| Formula | Symmetry | System | Method | Remark | Result |
|---|---|---|---|---|---|
| γ-Ag2WO4 | Fd-3m | - | HSEsol | - | average volume per atom 14.3 Å^3/atom |
| Ni₇Pt₅ | C2/m | - | DFT (r2SCAN) | - | magnetization M 0.65 Bohr magnetons per atom |
| Cd₂Cr₂O₇ | P1̄ | - | r²SCAN+U | - | saturation magnetisation μ_0M_s 0.17 T |
| AlSiO₃ | P3̄1m | O-site C | r²SCAN with HSE06 band edges | - | 0–0 transition energy for electron capture starting from charge state 0 4.37 eV; avg. phonon energy (e⁻ capture at q = 0) 71 meV |
| Ba₆SnO₈ | Fm3̄m | - | hybrid DFT (HSE06) | - | average volume per atom 20.7 Å^3/atom |
| ordered Hf₀.₅Ti₀.₅Ta₇ | Cmmm | - | DFT (r2SCAN) | - | worst-axis ρ_0λ 8.64 ×10⁻¹⁶ Ω m² |
| Ca12MgAg5 | Immm | - | DFT (r2SCAN) | - | elastic constant C11 42.3 GPa; elastic constant C12 19.6 GPa; elastic constant C13 22.0 GPa; elastic constant C22 39.7 GPa; elastic constant C23 16.6 GPa; elastic constant C33 45.0 GPa |
| HfTe₅ | Cmcm | +1.5% axial strain in the [001] direction | rev-vdW-DF2 | - | E_strain 1.260 meV atom⁻¹; applied uniaxial stress (σ > 0 for tension) 0.809 GPa |
| NiCo₂CuAl₄ | R3̄m | - | OFR2 | doubtful: it includes the strain energy of another functional's geometry | E_f -0.49 eV/atom |
| Fe₄Co₃Ni | Im3̄m | double counting: fixed, bands: r2scan, kelvin: 600 | r²SCAN+DMFT at 600 K with a fixed double counting | - | magnetic-ion contribution to the states at the poorer edge of the DMFT gap (0 if there is no gap or a wide band sets it) 0.00 % |
| ordered ZnSe₀.₇₅S₀.₂₅(112̄0) surface | R3m | - | DFT (r2SCAN) | - | surface energy per unit area 0.43 J/m² |
| CaRh₄Si₂ | P4₂/mnm | - | DFT (r2SCAN) | - | electric field gradient V_zz at Ca -2.04 ×10²¹ V/m²; η_Q(Ca) 0.85; Ca NQCC (absolute value) 2.01 MHz; highest-frequency Ca NQR line 0.398 MHz; electric field gradient V_zz at Rh -5.93 ×10²¹ V/m²; η_Q(Rh) 0.28 |